* trigonal Zn2Mg2S3Te (P3m1): PBEsol frequency of the lowest Γ-point optical mode (negative values denote imaginary frequencies) 35.20 cm^-1, directionally averaged lattice thermal conductivity κ_L at 300 K 4.926 W/(m K), κ_L (⊥ c, 300 K) 5.905 W/(m K), κ_L along the c axis at 300 K 2.969 W/(m K), average lattice thermal conductivity of the isotopically pure crystal at 300 K 5.082 W/(m K)